Simulation summary

Calculations on SrSnSe<sub>2</sub> in #8 with PET-MAD-S 1.6 (machine-learned potential) yield a lowest optical phonon at the zone centre (negative if imaginary) of -42.76 cm⁻¹.
With r2SCAN+U, we obtain for Mn<sub>2</sub>O<sub>3</sub>F in #38 an electron density of states mass of 3.0 m_e, an effective density of conduction states at 300 K of 1.3e+20 per cm³, a distance to the next conduction band of its spin of 0.51 eV, a hole mass of 1.2 m_e, a hole density of states mass of 1.2 m_e and an effective density of valence states at 300 K of 3.4e+19 per cm³.
With r2SCAN meta-GGA, we obtain for Mg<sub>2</sub>MnPt<sub>3</sub> in #65 a states at the Fermi level per eV per atom of its element (Mn 3d) of 0.18 and a states at the Fermi level per eV per atom of its element (Pt 5d) of 0.12.
Calculations on CaCr2Se4 in P2/m with r2SCAN meta-GGA yield a mean electron mass of 0.62 m_e.
With r2SCAN meta-GGA, we obtain for a neutral missing oxygen atom in Ca<sub>2</sub>B<sub>2</sub>O<sub>5</sub> in #14 (lattice site 4e, (x, y, z) = (0.47, 0.55, 0.6), at the O-rich chemical potential) a unrelaxed formation energy of 6.97 eV and a change of net moment of 0.0 μB.
With r2SCAN with HSE06 band edges, we obtain for HfGe/Si(110) an electron barrier of 0.31 eV and a hole barrier of 0.81 eV.
With r2SCAN+U, we obtain for Ca<sub>4</sub>NiO<sub>6</sub> in #167 an energy above hull of 4 meV/atom and a density of 3.96 g/cm³.
Calculations on BaMgAg<sub>2</sub>Al in #119 (uniaxial strain ∥ [110]: -0.5%) with r2SCAN meta-GGA yield a lattice constant a of 4.522 Å, a lattice constant c of 12.21 Å, a density of 5.379 g/cm³, a mean distance to the nearest neighbour of 2.897 Å, a shortest distance from Ag to its first shell of neighbours of 2.741 Å and a longest distance from Ag to its first shell of neighbours of 3.005 Å.
With r2SCAN+rVV10, we obtain for cubic BaSe(100) on a cubic Mg<sub>2</sub>Ge(110) substrate a work of separation of 0.512 J/m², a shortest distance across of 2.73 Å and an interface dipole of -1.22 eV.
With r2SCAN meta-GGA, we obtain for a neutral missing nickel atom in Ni<sub>3</sub>Sn<sub>4</sub> in #12 (Wyckoff 4i, x = 0.22, y = 0, z = 0.34, nickel-rich growth) a unrelaxed formation energy of 0.82 eV and a change of net moment of 0.0 μB.
With HSE06 hybrid DFT, we obtain for Ga<sub>2</sub>B<sub>4</sub>N<sub>5</sub>As in #156 a calculated band gap of 0.0 eV.
Calculations on Ba<sub>2</sub>Bi<sub>2</sub>O<sub>2</sub>S<sub>3</sub> in #12 (-2.25% (100) biaxial strain) with r2SCAN meta-GGA yield a static permittivity of 42.